Calculated properties

AuCu3-type ScIn3 in Pm-3m by CHGNet 0.3.0 (machine-learned potential) → unit-cell volume 95.65 Å³, number of formula units Z 1, volume per atom 23.91 Å³
Tl2AgInCl6 in P-3m1 by MACE-MPA-0 (machine-learned potential) → unit-cell volume 313.1 Å³, number of atoms in the cell 10
Rb2PbO3 in Pnma by r2SCAN → unit-cell volume (24 atoms) 488.9 Å³
L11 CoPt by r2SCAN → unit-cell volume (hexagonal axes, 6 atoms) 80.34 Å³, volume per atom 13.39 Å³
Ru5Si in P-62m by r2SCAN → unit-cell volume (Z = 1) 79.92 Å³
KNaFe2Br6 in C2/c by r²SCAN+U+rVV10 → unit-cell volume 1219 Å³, number of formula units Z 4
alpha-SnSe in Pnma by rev-vdW-DF2 → unit-cell volume (8 atoms) 218.8 Å³
AgZr2Au3 in P4/mmm by r²SCAN-L → unit-cell volume 116.1 Å³, number of atoms in the cell 6
InS in R-3m by rev-vdW-DF2 → unit-cell volume (hexagonal axes) 321.4 Å³, number of formula units Z 6
SrCaAsI in Pmm2 by LDA → unit-cell volume (4 atoms) 164.7 Å³, volume per atom 41.17 Å³
ScFe2 in Fd-3m by r2SCAN → unit-cell volume 349.0 Å³, number of atoms in the cell 24
Cs2CaH2F2 in I4/mmm by r²SCAN+rVV10 → unit-cell volume (Z = 2) 296.4 Å³, volume per atom 21.17 Å³
Sr2Rh3CuZn4 in P-4m2 by r2SCAN → unit-cell volume (Z = 1) 186.2 Å³, volume per atom 18.62 Å³
FePt3 in Cmcm by PBEsol (remark: not the ground state) → unit-cell volume (Z = 4) 229.2 Å³
Co2Hf2NbN5 in Cm by r2SCAN → unit-cell volume (Z = 2) 218.0 Å³
Y2Te3 in Fddd by r²SCAN+rVV10 → unit-cell volume 2769 Å³, number of formula units Z 16
Ru2CoCuAl8 in P4/mmm by PBE → unit-cell volume 197.4 Å³, number of formula units Z 1
NiSi2 in Fm-3m by r2SCAN → unit-cell volume (12 atoms) 156.1 Å³
MnCrF5 in C2/c by r2SCAN → unit-cell volume (Z = 4) 359.2 Å³
SbCl3 in P63/mmc by r²SCAN+rVV10 → unit-cell volume (8 atoms) 251.7 Å³
RaPtCl6 in R-3m by SG4 → unit-cell volume (hexagonal axes) 633.7 Å³, number of formula units Z 3, volume per atom 26.40 Å³
Al2PAs in R3m by PBE+D3 → unit-cell volume (hexagonal axes) 262.5 Å³, number of formula units Z 3
MgAgAs-type YAuPb by r2SCAN → unit-cell volume (12 atoms) 313.9 Å³
WMoO6 in P-1 by r²SCAN+rVV10 → unit-cell volume (16 atoms) 196.6 Å³